Task: estimate the HSE06 result for Li4TlBr5 (P3m1, No. 156).
Answer: computed smallest direct band-gap energy E_g,dir 3.45 eV, computed band gap with SOC 2.97 eV and computed lowest direct energy gap with spin–orbit effects 3.16 eV

Task: estimate the r2SCAN result for Mg3NiAl3Ge2 (P-62m, No. 189) (remark: metallic, and in good metals electrons carry most of the heat).
Answer: B/G 1.63, longitudinal sound velocity 6.20 km/s, transverse wave speed c_T 3.61 km/s, Debye-averaged speed of sound 4.00 km/s, Debye temperature 465 K and lower limit of lattice thermal conductivity 1.1 W/(m·K)

Task: estimate the r2SCAN result for Ba2AgO2F2 (I4/mmm, No. 139).
Answer: fluorine 2p occupation number per atom 5.8 and band center ε_2p − E_F of occupied F states -4.14 eV

Q: What does r2SCAN give for Pd5Bi4 (C2/m)?
A: The ε_1 at 633 nm is -6.9 and the imaginary part of the dielectric function at 633 nm is 25.

Q: What does r2SCAN+rVV10 give for the BaMg2P2(0001) surface (P-3m1, No. 164) (outermost layer Mg, subsurface P, from the bulk band edges)?
A: The valence band maximum below the vacuum level is 4.12 eV.

Q: What does r2SCAN + SOC give for AgCuIn2S4 (I-42m, No. 121) (remark: The undoped crystal's own electrons and holes change the coefficient by 10 μV/K or more up to 10¹⁹ per cm³ at 600 K and up to 10²⁰ at 900 K, and the second set's often at heavier doping and lower temperature too. Those values, of which some even have their sign reversed, hang on the gap, and on giving electrons and holes the same relaxation time. r2SCAN usually makes a gap too narrow. HSE06 gives these bands a gap of 1.09 eV)?
A: The intrinsic σ/τ at room temperature is 0.0051 ×10¹⁸ per Ω m s, the intrinsic σ/τ at 600 K is 0.25 ×10¹⁸ per Ω m s and the intrinsic σ/τ at 900 K is 1.1 ×10¹⁸ per Ω m s.

Q: What does TM give for Zr4N (Pm-3m)?
A: The computed bandgap is 0.00 eV.

Q: What does HSE06 give for a (11-20) film of Sc2AsSe (roughly 10 Å in thickness, corresponding to a {110} face of the cubic parent)?
A: The computed bandgap is 0.00 eV.

Task: estimate the r2SCAN result for Ni5GeSb (P4/mmm, No. 123).
Answer: imaginary part of the dielectric constant due to interband transitions at 3 eV 11 and imaginary part of the dielectric constant due to interband transitions at 5 eV 8.3

Q: What does r2SCAN give for Ba6MgZn (I4/mmm, No. 139)?
A: The E_form is -0.05 eV/atom.

Q: What does r2SCAN give for the Nb3VO8(100) surface (Cm, No. 8) (outermost layer a half-occupied layer of O, subsurface O and Nb)?
A: The work function Φ is 5.42 eV.

Task: estimate the r2SCAN with HSE06 band edges result for an Al interstitial in AlVO4 (aluminum orthovanadate) (C2/m, No. 12) (optimal growth conditions for forming the defect).
Answer: ΔE_f(q = +3) with the Fermi energy at the VBM -3.86 eV, ΔE_f(q = +2) with the Fermi energy at the VBM -1.69 eV, ΔE_f(q = +1) with the Fermi energy at the VBM 0.99 eV and ΔE_f(q = 0) with the Fermi energy at the VBM 3.69 eV

Task: estimate the HISS+SOC result for SrGaSi (P-6m2).
Answer: N(E) within ~0.2 eV of E_F 0.279 states/eV per atom and Fermi-surface average of v_F 7.767 10⁵ m/s

Task: estimate the PBEsol result for GaMo4S8 (F-43m).
Answer: E_form -0.86 eV/atom

Task: estimate the BEEF-vdW result for Pb4Zn2Se5Te (P3m1, No. 156) (in the unit cell of Cd4Zn2Se5Te).
Answer: computed bandgap 0.00 eV

Q: What does r2SCAN give for the zinc blende manganese(II) telluride(111) surface (remark: may be polar)?
A: The surface energy σ is 0.50 J/m².